DFT results

## hexagonal dysprosium aluminum carbide (DyAl$_{3}$C$_{3}$) in P6$_{3}$/mmc
r2SCAN meta-GGA results
modulus of rigidity (G): 148 GPa
Young modulus: 344 GPa
lateral contraction ratio ν: 0.16
ρ$_{calc}$: 5.31 g/cm3
bulk modulus (K): 169 GPa
A^U: 0.02

## tetragonal Zn$_{2}$TeSe in I$\bar{4}$2d
r2SCAN+rVV10 results
energy separation ΔE to the next valence band: 0.00 eV

## triclinic potassium lead copper fluoride (K$_{2}$PbCuF$_{8}$) in P$\bar{1}$
r2SCAN meta-GGA results
effective electron mass at 10° to the ab-plane normal: 1.0 m0
effective mass of electrons at an angle of 14° to the crystallographic a axis: 2.2 m0
conduction-band effective mass 12° off the ac-plane normal: 5.4 m0

## trigonal BaRuSbO$_{6}$ in P312
r2SCAN meta-GGA results
calculated band-gap energy: 1.15 eV